DFT results

- Y5BTe4 (I4): r2SCAN+rVV10 ε2 at 3 eV excluding the intraband (Drude) term 6.4, ε2 at 5 eV excluding the intraband (Drude) term 7.9
- Bi2SbAs (No. 166): r2SCAN+rVV10 spectral reflectance R(λ) at 450 nm 96 %, spectral reflectance R(λ) at 550 nm 95 %, spectral reflectance R(λ) at 633 nm 95 %, spectral reflectance R(λ) at 650 nm 95 %
- C6H9BrN4O (No. 2): r2SCAN+rVV10 shifted to the HSE06 gap RI (589 nm, ⊥ bc plane) 1.55, refractive index at 45° from [001] at a wavelength of 589 nm 1.83, index of refraction at 589 nm along a principal axis tilted 23° from b 1.92
- Pb3NiEr5 (No. 193): r²SCAN average interband ε₂ between 800 and 2500 nm 29
- Mg5SSe4 (No. 139), (001)-plane biaxial strain: +0.75%: r²SCAN energy relative to the unstrained structure 0.980 meV per atom, mean in-plane stress σ∥ (positive = tensile) 1.030 GPa
- double perovskite MoMnBa2O6 (No. 225), (100)-oriented surface, terminated by half a layer of Ba, with O beneath: r2SCAN+U surface energy per unit area 1.15 J m-2
- Na4Ac3PuS8 (R-3m): r2SCAN+rVV10 S 3p orbital occupancy per atom 4.8, mean energy of the filled sulfur 3p states measured from the valence band edge -2.43 eV
- ZrTaVO6 (P42nm), at 300 K: r2SCAN+U frequency ω at which the normalized cumulative κL reaches 50% 74 cm⁻¹, frequency ω at which the normalized cumulative κL reaches 90% 207 cm⁻¹
- Bi2Sr2O5 (No. 62), at the r²SCAN equilibrium geometry: r2SCANh theoretical Eg^dir 3.32 eV
- CsH2PO3 (No. 14), (11-1)-oriented surface: r²SCAN surface energy per unit area 0.16 J m-2
- Ti3Na2Te2 (No. 139): r2SCAN+rVV10 maximum magnetic moment on an individual atom 0.74 Bohr magnetons, μ_0M_s 0.00 T, Fermi-level spin polarization magnitude 0.00 %, energetic preference for ferromagnetism over the lowest-lying alternative ordering -9 meV per magnetic atom
- NbSbO4 (No. 33): HSE06 high-frequency dielectric constant ε∞ 5.24, refractive index n 2.29, linear birefringence 0.032, below-bandgap Fresnel reflectance 0.154, optical polarizability 11.4 Å³ per formula unit; vs observed: refractive index = 2.419 (stibiocolumbite, at 589 nm, middle principal value, natural mineral, may contain Ta)
- In2TeS4 (I4/m), at 300 K: r2SCAN+rVV10 lattice thermal conductivity (kL) 4.1 W/mK, kL (no isotope scattering) 4.1 W/mK, lattice thermal conductivity of a polycrystal with 100 nm grains 2.5 W/mK, lattice thermal diffusivity 2.7 mm²/s, CV per unit volume 1.50 MJ/(m³ K), mode-heat-capacity-weighted average anharmonic linewidth as a percentage of frequency 2.9
- Y2AuTe (Cmcm): r2SCAN+rVV10 theoretical band gap with SOC 0.00 eV
- hexagonal SrPd5(10-10)/α-B6O(10-11): r2SCAN+rVV10 smallest cross-interface atomic separation 2.18 angstrom, interface dipole Δ -0.44 eV
- Ba3SiI2 (No. 70): r2SCAN+rVV10 Si-site Vzz 0.49 ×10²¹ V/m², η of the EFG at Si 0.10
- SrRuP (P4/nmm): r2SCAN+rVV10 Sr 4d contribution to N(EF) in states per eV per Sr atom 0.62, Ru 4d contribution to N(EF) in states per eV per Ru atom 0.62, P 3p contribution to N(EF) in states per eV per P atom 0.20
- SnLi2Se3 (No. 9), (11-1)-oriented surface, terminated by 2 Se, with 2 Li beneath, from the bulk band edges: r2SCAN+rVV10 surface electron affinity 4.33 eV
- SnLaTlBr6 (No. 163): r2SCAN shifted to the HSE06 gap + SOC index of refraction at 589 nm for light polarized perpendicular to the c-axis 2.11, refractive index at 589 nm for light polarized along c 2.05
- Ni2HoB2C (No. 139): r²SCAN wavelength at the reflectance minimum 500 nm, R at the reflectance dip 47 %
- Cs3HgF6 (P21/c): r²SCAN formation energy from the elements -2.33 eV per atom
- Al3Mn2Nb3 (No. 71): r²SCAN volume scaling exponent of the magnetic moment 1.34, bulk modulus −V(∂P/∂V) 120 GPa
- Zn2MgF6 (No. 162), conduction-band electrons: HSE06 + SOC peak relaxation-time-normalized power factor at 300 K 3.0 ×10¹⁰ W/(m K² s), peak relaxation-time-normalized power factor at 600 K 8.3 ×10¹⁰ W/(m K² s), peak relaxation-time-normalized power factor at 900 K 15 ×10¹⁰ W/(m K² s)
- GaMg2AgSe4 (No. 121), (110)-oriented surface, AgGaSe2-terminated, with Se beneath, from the bulk band edges: r2SCAN+rVV10 surface ionisation energy 6.23 eV
- PtTa (No. 123), (101)-oriented surface, 18.4 Å thick film: LDA (VWN) density of states within about 0.2 eV of the Fermi energy 0.714 states/eV per atom
- Sn4Pb3Ce3 (No. 65): r²SCAN formation energy from the elements -0.59 eV per atom
- Hg3Nb2(SO4)F10 (Fdd2): r2SCAN+rVV10 O 2p orbital occupancy per atom 4.9, mean energy of the filled oxygen 2p states measured from the valence band edge -4.19 eV, F 2p orbital occupancy per atom 5.5, mean energy of the filled fluorine 2p states measured from the valence band edge -4.36 eV
- Ag2HgGeS4 (Pc), neutral Hg vacancy, Hg-rich: r²SCAN formation energy without structural relaxation 2.50 eV, change in total magnetic moment 0.0 Bohr magnetons
- Pt4SrSb6 (No. 15): MACE-MPA-0 (machine-learned potential) Voigt–Reuss–Hill shear modulus 30.39 GPa, Hill Young's modulus EH 81.31 GPa, Poisson's ratio (Hill) 0.338, isotropic aggregate VP 3.590 km s⁻¹, transverse wave speed cT in a polycrystalline solid 1.776 km s⁻¹, Debye characteristic temperature from elastic data 202.9 K
- Ga3AuPd2Mg3 (No. 189): PBEsol C33 100.2 GPa, C44 44.44 GPa, Poisson's ratio (Hill) 0.317, isotropic aggregate VP 4.369 km s⁻¹, transverse wave speed cT in a polycrystalline solid 2.261 km s⁻¹, Debye characteristic temperature from elastic data 295.5 K
- Pb3O4BF (No. 57): r2SCAN+rVV10 shifted to the HSE06 gap refractive index for 589 nm light polarised parallel to the a-axis 2.23, refractive index n along [010] at λ = 589 nm 2.18, refractive index at 589 nm for light polarized along c 2.25
- AuGe4Te5 (No. 139): r2SCAN+rVV10 DOS(EF) 0.23 per eV per atom